First-principles data

MgTe2O5 (space group Pbcn), at T = 300 K
functional: r²SCAN
phonon thermal conductivity along the a axis: 2.9 W m-1 K-1
lattice thermal conductivity κ_l in the b direction: 2.5 W m-1 K-1
lattice thermal conductivity κ_l in the c direction: 2.4 W m-1 K-1